Computed values

HSEsol predicts that Ti2Al3Pt3 (space group R-3m, rhombohedral) (SL with (m, n) = (2, 2)) has a cell volume per atom of 15 Å^3/atom.
r²SCAN+rVV10 predicts that Tl2Te (space group P-3m1, trigonal) has a formation energy from the elements of -0.3 eV/atom. When Tl2Te (C2/c) is measured, the formation enthalpy is -92 kJ/mol (298 K).
r²SCAN with spin–orbit coupling gives positive charge carriers (holes) in GaPO3S (space group P1, triclinic) a Seebeck coefficient α for a doping density of 1e+18/cm³ at 300 K of 714 uV/K, a Seebeck coefficient α for a doping density of 1e+19/cm³ at 300 K of 516 uV/K, a Seebeck coefficient α for a doping density of 1e+20/cm³ at 300 K of 319 uV/K and a Seebeck coefficient α for a doping density of 1e+21/cm³ at 300 K of 137 uV/K.
r2SCAN meta-GGA gives Zr3CoAl3Si2 (space group P-62m, hexagonal) a reflectance at 450 nm of 50 %, a reflectance at 550 nm of 50 %, a reflectance at 633 nm of 54 % and a reflectance at 650 nm of 54 %.
HISS predicts that MgSn5 (space group P-62m, hexagonal) has a calculated bandgap energy of 0.0 eV.
BLYP predicts that TaCo4Ge6 (space group I-42m, tetragonal) (remark: doubtful: the average over energy may be far from the value at the Fermi level itself, and can even change the other way) has a density of states N(E) averaged over approximately EF ± 0.4 eV of 0.554 states/eV per atom.
r2SCAN meta-GGA predicts that Li10PbSi2O10 (space group C2/m, monoclinic) has a calculated bandgap energy of 3.4 eV.
G0W0+BSE predicts that KPF6 (space group R-3, rhombohedral) has a binding energy of the lowest Q = 0 exciton of 3.062 eV, a photon energy of the first optically allowed exciton resonance of 10.70 eV and a n_BSE(589 nm) of 1.379.
r2SCAN meta-GGA gives Sc3ZrO(001) (space group Cm, monoclinic) (ScZr-terminated, with 2 Sc beneath) an electron work function of 3.4 eV.
r2SCAN meta-GGA predicts that Cr2NiRh (space group Pmmn, orthorhombic) has a Ni NQCC (absolute value) of 6.47 MHz, a position of the highest-frequency peak in the nickel NQR spectrum of 3.46 MHz, a Rh-site Vzz of 2.73 ×10²¹ V/m² and an asymmetry parameter of the electric field gradient at Rh of 0.53.
HSE06 hybrid DFT predicts that ordered Ge0.5Si2.5C(11-20) (space group P3m1, trigonal) (d_slab = 6.7 Å) has a calculated bandgap energy of 0.6 eV.
r²SCAN+rVV10 predicts that Mg3Sb2(10-11) with a MgF2(101) overlayer has a W_sep of 0.632 J m-2, a shortest interatomic distance across the interface of 2.01 Å and an interface dipole Δ of -0.494 eV.
r2SCAN meta-GGA predicts that Ge3O4 (space group P42/mbc, tetragonal) (600 K) has an upper cut-off frequency enclosing 50% of the integrated spectral thermal conductivity κ(ω) of 52 cm^-1 and an upper cut-off frequency enclosing 90% of the integrated spectral thermal conductivity κ(ω) of 212 cm^-1.
r²SCAN+U gives K3Cu2NiF9 (space group C2) a Cu-site Vzz of -23.6 ×10²¹ V/m², an asymmetry parameter of the electric field gradient at Cu of 0.86, a Cu NQCC (absolute value) of 126 MHz, a position of the highest-frequency peak in the copper NQR spectrum of 70.2 MHz, a Ni-site Vzz of 0.45 ×10²¹ V/m² and an asymmetry parameter of the electric field gradient at Ni of 0.44.
r²SCAN+rVV10 predicts that BaPbTeSe (space group P4/mmm) has an electron mass m* in the basal (ab) plane of 0.75 mₑ and an effective electron mass in the c direction of 0.087 mₑ.
r2SCAN meta-GGA predicts that CrRuIr4 (space group C2/m, monoclinic) has a plasma frequency ωp of 5.07 eV, an rms Fermi velocity ⟨v_F²⟩^(1/2) of 3.98 ×10⁵ m/s, a bulk resistivity × electron mean free path of 8.53 ×10⁻¹⁶ Ω m², a minimum plasma energy ħω_p of 4.40 eV, a maximum plasma frequency of 6.04 eV and a resistivity scaling figure of merit ρλ for the best axis of 6.49 ×10⁻¹⁶ Ω m².
r2SCAN meta-GGA gives Ca2V2O7(O2) (space group C2/c) a pressure derivative of the band gap of -30.5 meV/GPa, a calculated V(dE_g/dV) of 1.27 eV, a calculated volume deformation potential of the minimum direct band gap of 1.18 eV, a log-log slope of magnetic moment versus volume of 0.02 and an incompressibility K of 41.5 GPa.
r²SCAN+rVV10 predicts that K2LiInP2 (space group Ibam, orthorhombic) has a mean Bader effective charge QB of K of 0.75 e, a mean Bader effective charge QB of Li of 0.87 e, a mean Bader effective charge QB of In of 0.76 e and a mean Bader effective charge QB of P of -1.57 e.
r2SCAN meta-GGA predicts that HfTi4Mn (space group C2/m) has a G of 67.9 GPa, a Young's modulus of 174 GPa, a Poisson ratio of 0.28, a calculated density of 7.08 g/cc, an incompressibility K of 130 GPa and a universal anisotropy index A^U of 0.13.
GFN1-xTB (tight binding) predicts that ordered In0.2Ga0.8P (space group R3m, rhombohedral) (-1% [0001] uniaxial strain) has a strain energy of 0.881 meV/atom and a longitudinal stress in uniaxial tension (+) or compression (−) of -1.230 GPa.
r2SCAN meta-GGA predicts that Li4TaN3 (space group Ibca, orthorhombic) has a square root of the per-axis mean-square displacement (MSD) of Li at 0 K of 0.080 Å, a square root of the per-axis mean-square displacement (MSD) of Ta at 0 K of 0.027 Å and a square root of the per-axis mean-square displacement (MSD) of N at 0 K of 0.055 Å.
r2SCAN meta-GGA gives LiZr(CO3)(PO4) (space group P21, monoclinic) a density-of-states mass of conduction electrons of 11 mₑ, an effective density of states in the conduction band at 300 K of 9.6e+20 cm^-3, a gap to the next-higher conduction band of 0.00 eV, a valence-band hole effective mass of 20 mₑ, a DOS effective mass m*_DOS (holes) of 13 mₑ and an effective density of states at the valence band edge at 300 K of 1.2e+21 cm^-3.
r²SCAN+U+rVV10 and HSE06 gives NH4Co(HCO2)Cl2 (space group C2/c, monoclinic) a highest polar LO phonon frequency of 3421 cm^-1.
r²SCAN+rVV10 predicts that C12H14O7 (space group P21) has an electron effective mass along a of 21 mₑ and an electron effective mass along the b axis of 30 mₑ.
r²SCAN+U predicts that BaBi2CoO2(PO4)2 (space group P21/c) has a P–O nearest-neighbor distance of 1.51 Å, a Co–O nearest-neighbor distance of 2.08 Å, a Bi–O nearest-neighbor distance of 2.23 Å and a Ba–O nearest-neighbor distance of 2.68 Å.
r2SCAN meta-GGA gives ZnGeAs2(01-12) (space group R3m, rhombohedral) (terminated by a half layer of Zn, with 2 As beneath) an electron work function of 5.0 eV.
r2SCAN meta-GGA gives ordered Mg0.2Cd0.8O (space group I4/m, tetragonal) (-1% equibiaxial strain in (100)) a cell volume per atom of 12 Å^3/atom.
r2SCAN meta-GGA predicts that NH4CsBr2 (space group I41/amd, tetragonal) has a N NQCC (absolute value) of 0.155 MHz, a position of the highest-frequency peak in the nitrogen NQR spectrum of 0.116 MHz, a H-site Vzz of 3.13 ×10²¹ V/m², an asymmetry parameter of the electric field gradient at H of 0.03, a H NQCC (absolute value) of 0.217 MHz and a position of the highest-frequency peak in the hydrogen NQR spectrum of 0.164 MHz.
r²SCAN+rVV10 predicts that Cs4CeY3Se8 (space group R-3m, rhombohedral) has an electron mass m* in the basal (ab) plane of 0.52 mₑ and an effective electron mass in the c direction of 0.62 mₑ.
r²SCAN+rVV10 and r²SCAN gives BaGa2SiSe6 (space group P1, triclinic) (remark: signs depend on the cell's orientation) a piezo constant e11 of 0.04 C m⁻², a piezo constant e12 of 0.02 C m⁻², a piezo constant e13 of 0.01 C m⁻², a piezo constant e14 of -0.10 C m⁻², a piezo constant e15 of -0.24 C m⁻² and a piezo constant e16 of -0.03 C m⁻².
r2SCAN meta-GGA predicts that IrCuGa4 (space group I41/amd) has a reflectance at 450 nm of 49 %, a reflectance at 550 nm of 57 %, a reflectance at 633 nm of 74 % and a reflectance at 650 nm of 76 %.
r²SCAN+rVV10 gives TlTeO4 (space group R-3m, rhombohedral) a formation energy from the elements of -1.0 eV/atom.